DFT results

Q: What does r2SCAN meta-GGA give for Ba₄PbF₁₀ [I4/mmm]?
A: The r2SCAN gap without the coupling is 4.83 eV.